Simulation summary

Sm(NH₂SO₃)₃·2H₂O(011̄) (P1̄, No. 2) (top layer O (out of HO), then H, H (out of HO) and O, from the bulk band edges) was studied in HSE06 (remark: 4f levels left out), where its E_vac − E_CBM equals 1.42 eV. BaBi(BF₄)F₆ (Pnma, No. 62) was studied in r2SCAN, where its E above hull equals 0.0 meV atom⁻¹, its cohesive energy E_c equals 4.42 eV per atom, its crystallographic density D_x equals 4.22 g/cm^3 and its energy of formation including the spin-orbit interaction equals -2.894 eV per atom. Pb₃Bi₂S₆ (R3̄m, No. 166) was studied in LDA, where its electron band mass equals 0.21 mₑ. Within r2SCAN+rVV10, Rb₆I₅Cl (C2/m, No. 12) is found to have a V/N of 46.2 Å³ per atom. YPtZn₂ (Cmcm, No. 63) was studied in r2SCAN, where its minimum platinum–zinc bond distance d_min equals 2.64 angstrom and its minimum yttrium–platinum bond distance d_min equals 2.83 angstrom. Within HSE06, Ba₂SrTeO₆(201̄) (C2/m, No. 12) (top layer a half layer of Sr, then BaO₂, from the bulk band edges) is found to have an E_vac − E_CBM of -1.27 eV. Within Boltzmann equation in PET-MAD, on a structure that the potential relaxed and DFT didn't, La3SbO3 (P-31c) (temperature: 300) is found to have a coherence (tunnelling) conductivity normalised to total κ_L at 300 K (BTE, MLIP force constants) of 10.49 %, a fractional four-phonon scattering rate Γ_4/Γ_tot of heat-carrying phonons at 300 K from the Boltzmann transport equation (BTE) using an ML interatomic potential of 4.5 %, a κ-weighted median phonon MFP (MLIP, BTE, 300 K) of 31.7 nm, an a-axis lattice thermal conductivity at 300 K (BTE, machine-learned potential) of 2.61 W m-1 K-1, a κ_ph,b (300 K, MLIP + BTE) of 2.61 W m-1 K-1 and a lattice thermal conductivity κ_L in the c direction at 300 K from the phonon BTE with a machine learning interatomic potential of 2.21 W m-1 K-1. Fr₂(NH₃)H₂ (Cm, No. 8) was studied in r2SCAN, where its electron effective mass along [010] equals 0.72 mₑ, its effective mass of electrons at an angle of 2° to the normal of the ab plane equals 0.98 mₑ and its electron effective mass at 2° from the a axis equals 1.6 mₑ. cubic indium phosphide (F4̄3m, No. 216) (+2% isotropic strain within the (110) plane) was studied in GLLB-SC, where its calculated bandgap equals 0.98 eV. In the lab, unstrained InP (F-43m) shows a band gap of 1.34 eV (298 K). Within r2SCAN, Sc₃Ni₂ (P3̄m1, No. 164) is found to have an absorptive part of the interband relative permittivity at 0.5 eV of 56, an absorptive part of the interband relative permittivity at 0.75 eV of 32, an absorptive part of the interband relative permittivity at 1 eV of 24, an absorptive part of the interband relative permittivity at 1.25 eV of 28, an absorptive part of the interband relative permittivity at 1.5 eV of 17 and an absorptive part of the interband relative permittivity at 2 eV of 14. Within r2SCAN, Nb₇Au (P4/mmm, No. 123) is found to have a reflectance at 450 nm of 56 %, a reflectance at 550 nm of 65 %, a reflectance at 633 nm of 67 % and a reflectance at 650 nm of 67 %. Within r2SCAN+rVV10, Si₀.₅₁Al₀.₂₇Ca₀.₂₂Ox glass (remark: a learned potential made the glass) is found to have a mass density ρ_m of 2.73 g/cm^3. trirutile Ta₂VO₆ was studied in r2SCAN+U (remark: not an altermagnet), where its transport spin polarization for the optimal current direction equals 0.00 %, its maximum altermagnetic spin splitting equals 0.00 eV and its mean altermagnetic band splitting equals 0.000 eV. Ti₆VIr₅ (Immm, No. 71) was studied in r2SCAN, where its calculated energy gap including spin-orbit interaction equals 0.00 eV. Within r2SCAN, BiP₅O₁₄ (Pnma, No. 62) is found to have an E above hull of 0.0 meV atom⁻¹, a cohesive energy E_c of 5.12 eV per atom, a crystallographic density D_x of 3.76 g/cm^3 and an energy of formation including the spin-orbit interaction of -2.134 eV per atom. Within r2SCAN+rVV10, DyHCl₂ (P6₃/mmc, No. 194) is found to have an in-plane (ab) hole effective mass of 2.0 mₑ and an effective hole mass along the crystallographic c axis of 1.2 mₑ.